Calculated properties

rhombohedral ZnSiN₂ [R3m, no. 160] / revPBE / unit cell volume (hexagonal axes) 130.9 Å³ / number of formula units Z 3
trigonal Pt₅Se₆Te₄ [P3m1, no. 156] / HSE06+D3(BJ) / unit cell volume 307.9 Å³ / number of formula units Z 1